DFT results

formula	space group	system	method	result	measured
Pb₂Ta₂O₇	Cmc2₁, no. 36	-	r²SCAN, harmonic	ratio of the lowest phonon gap's upper edge to its lower (1 if there is no gap) by r2SCAN 1.05; zero-point energy by r2SCAN 56.4 meV per atom; vibrational entropy at 298 K by r2SCAN 287 J/(mol K)	-
LaGaTe₂	Cmcm, no. 63	-	r²SCAN, harmonic	ratio of the lowest phonon gap's upper edge to its lower (1 if there is no gap) by r2SCAN 1; zero-point energy by r2SCAN 20.1 meV per atom; vibrational entropy at 298 K by r2SCAN 177.2 J/(mol K)	-
CdInPS	P3m1, no. 156	-	r²SCAN, harmonic	ratio of the lowest phonon gap's upper edge to its lower (1 if there is no gap) by r2SCAN 1.29; zero-point energy by r2SCAN 34.9 meV per atom; vibrational entropy at 298 K by r2SCAN 136.4 J/(mol K)	-
BaSnF₆	R3̄, no. 148	element: Sn	r²SCAN, harmonic	ratio of the lowest phonon gap's upper edge to its lower (1 if there is no gap) by r2SCAN 1.44; zero-point energy by r2SCAN 47.8 meV per atom; vibrational entropy at 298 K by r2SCAN 221.6 J/(mol K); mean frequency of Sn's vibrations by r2SCAN 220 cm⁻¹; mean force constant of Sn by r2SCAN 577 N/m; root-mean-square displacement of Sn along one axis at 0 K by r2SCAN 0.0353 Å	-
WC-type MoC	-	-	r²SCAN, harmonic	ratio of the lowest phonon gap's upper edge to its lower (1 if there is no gap) by r2SCAN 1.31; zero-point energy by r2SCAN 81.2 meV per atom; vibrational entropy at 298 K by r2SCAN 26.6 J/(mol K)	MoC (phase not stated): standard entropy = 34.309 J/(mol K) (298 K)
K₂Na₂ZnP₂	R3̄m, no. 166	-	r²SCAN, harmonic	ratio of the lowest phonon gap's upper edge to its lower (1 if there is no gap) by r2SCAN 1.66; zero-point energy by r2SCAN 26.7 meV per atom; vibrational entropy at 298 K by r2SCAN 280.0 J/(mol K)	-
Ca2ZrO4	Pbam	-	r²SCAN, harmonic	ratio of the lowest phonon gap's upper edge to its lower (1 if there is no gap) by r2SCAN 1; zero-point energy by r2SCAN 61.1 meV per atom; vibrational entropy at 298 K by r2SCAN 133.0 J/(mol K)	-
Ba₆SrCuSn₈O₂₄	Amm2, no. 38	element: Cu	harmonic phonons (r²SCAN, with PBEsol+U's Born charges)	ratio of the lowest phonon gap's upper edge to its lower (1 if there is no gap) by r2SCAN 1.05; zero-point energy by r2SCAN 56.0 meV per atom; vibrational entropy at 298 K by r2SCAN 928 J/(mol K); harmonic heat capacity at 298 K by r2SCAN 816 J/(mol K); mean frequency of Cu's vibrations by r2SCAN 222 cm⁻¹; mean force constant of Cu by r2SCAN 245 N/m	-
La₃BiThO₄Te	P4mm, no. 99	-	r²SCAN, harmonic	ratio of the lowest phonon gap's upper edge to its lower (1 if there is no gap) by r2SCAN 1.16; zero-point energy by r2SCAN 38.9 meV per atom; vibrational entropy at 298 K by r2SCAN 323 J/(mol K)	-
Mg₂GaSbN₄	Pc, no. 7	-	r²SCAN, harmonic	ratio of the lowest phonon gap's upper edge to its lower (1 if there is no gap) by r2SCAN 1.16; zero-point energy by r2SCAN 76.3 meV per atom; vibrational entropy at 298 K by r2SCAN 128.0 J/(mol K)	-
Zr₆Cu₃P₈	Pm, no. 6	-	r²SCAN, harmonic	ratio of the lowest phonon gap's upper edge to its lower (1 if there is no gap) by r2SCAN 1.13; zero-point energy by r2SCAN 41.3 meV per atom; vibrational entropy at 298 K by r2SCAN 468 J/(mol K)	-
Cs₂MgTiMo₄O₁₆	P1̄, no. 2	-	r²SCAN, harmonic	ratio of the lowest phonon gap's upper edge to its lower (1 if there is no gap) by r2SCAN 1.51; zero-point energy by r2SCAN 67.4 meV per atom; vibrational entropy at 298 K by r2SCAN 600 J/(mol K)	-